{"formula": "EuRu2Ge2", "sg": "I4/mmm", "case": "(001) surface, ending in Eu over Ge", "xc": "r²SCAN", "vacuum work function [eV]": 2.1}
{"formula": "rhombohedral Hf₂RhAl₃", "sg": "R-3m, no. 166", "case": "(01-12)-oriented surface, Hf-terminated, with RhAl beneath", "xc": "r²SCAN", "vacuum work function [eV]": 3.5}
{"formula": "Zr2Te", "sg": "Pnma", "case": "(101) surface, ending in Zr over Zr and 2 Te", "xc": "r²SCAN", "vacuum work function [eV]": 3.3}
{"formula": "orthorhombic TbCo₂In", "sg": "Pmma, no. 51", "case": "(100)-oriented surface, terminated by a half layer of Co, with TbCoIn beneath", "xc": "r²SCAN", "vacuum work function [eV]": 3.9}
{"formula": "tetragonal Zr₂Pt₂GaSb", "sg": "I-42d, no. 122", "case": "(110)-oriented surface, 8.8-Å-thick slab", "xc": "r²SCAN", "vacuum work function [eV]": 4.0}
{"formula": "cubic FeIr₃", "sg": "Pm-3m, no. 221", "case": "(111)-oriented surface", "xc": "r²SCAN", "vacuum work function [eV]": 5.2}
{"formula": "cubic TbPt₄In", "sg": "F-43m, no. 216", "case": "(110)-oriented surface, terminated by a half layer of Pt, with TbPt₂In beneath", "xc": "r²SCAN", "vacuum work function [eV]": 4.3}
{"formula": "hexagonal La₆RuSn₂", "sg": "P-62m, no. 189", "case": "(10-10)-oriented surface, 7.3-Å-thick slab", "xc": "HSE06", "vacuum work function [eV]": 2.7}
{"formula": "tetragonal Ta₈Pt", "sg": "I4/mmm, no. 139", "case": "(100)-oriented surface, 19.2-Å-thick slab", "xc": "GGA-PBEsol", "vacuum work function [eV]": 4.1}
{"formula": "TiCoAl₂", "case": "thin (11-20)-oriented layer, thickness t ≈ 8 Å (ordered-cell indices), Ge substitution at the outermost Al sites", "xc": "r²SCAN", "remark": "doubtful: the run may have ended in a false, metastable or unconverged electronic or spin state", "vacuum work function [eV]": 3.8}
{"formula": "full-Heusler HfNi₂Sn", "sg": "Fm-3m, no. 225", "case": "(110)-oriented surface, 11.0-Å-thick slab", "xc": "HSE06", "vacuum work function [eV]": 4.2}
{"formula": "Fe5Pt3", "sg": "Cmmm", "case": "(110) surface", "xc": "r²SCAN", "vacuum work function [eV]": 4.5}
{"formula": "TaMo", "sg": "P4/nmm", "case": "(100) surface, 4.8 Å film", "xc": "vdW-DF3-opt1", "vacuum work function [eV]": 4.0}
{"formula": "Mg3GeN", "sg": "Pm-3m", "case": "(100) surface, ending in Mg2N over MgGe", "xc": "r²SCAN", "vacuum work function [eV]": 3.4}
{"formula": "hexagonal Lu₂CoAl₃", "sg": "P6₃/mmc, no. 194", "case": "(10-11)-oriented surface, Lu-terminated, with Lu and Al beneath", "xc": "r²SCAN", "vacuum work function [eV]": 3.1}
{"formula": "orthorhombic indium bismuthide", "sg": "Pmmn, no. 59", "case": "(010)-oriented surface, 8.5-Å-thick slab", "xc": "GGA-PBEsol", "remark": "doubtful", "vacuum work function [eV]": 4.4}
{"formula": "Sr2La", "sg": "P4/nmm", "case": "(001) surface", "xc": "r²SCAN", "vacuum work function [eV]": 2.6}
{"formula": "monoclinic YbCuW₂O₈", "sg": "P2/c, no. 13", "case": "(010)-oriented surface, terminated by 4 O, with Yb beneath", "xc": "r²SCAN", "vacuum work function [eV]": 5.2}
{"formula": "monoclinic Co₃ZnB₂", "sg": "C2/m, no. 12", "case": "(11-2)-oriented surface", "xc": "r²SCAN", "vacuum work function [eV]": 4.8}
{"formula": "MnP-type platinum silicide", "case": "(110)-oriented surface, 6.1-Å-thick slab", "xc": "WC", "vacuum work function [eV]": 4.8, "experiment": "PtSi (Pnma): work function = 4.97 eV"}
{"formula": "orthorhombic Ta₂Ti₃C₅", "sg": "Immm, no. 71", "case": "(010)-oriented surface, 8.7-Å-thick slab", "xc": "r²SCAN", "vacuum work function [eV]": 3.8}
{"formula": "2H-gold", "case": "(0001)-oriented surface, Au-terminated, with Au beneath", "xc": "r²SCAN", "vacuum work function [eV]": 5.2, "experiment": "Au (phase not stated): work function = 5.1 eV (typical value, very clean surface)"}
{"formula": "rhombohedral Cu₃MgFe₂O₈", "sg": "R-3m, no. 166", "case": "(01-12)-oriented surface, terminated by a half layer of Fe, with Cu₂O₄ beneath", "xc": "r²SCAN", "vacuum work function [eV]": 6.0}
{"formula": "monoclinic Ca₄RhAg", "sg": "C2/c, no. 15", "case": "(110)-oriented surface, Ag-terminated, with Ca beneath", "xc": "r²SCAN", "vacuum work function [eV]": 2.9}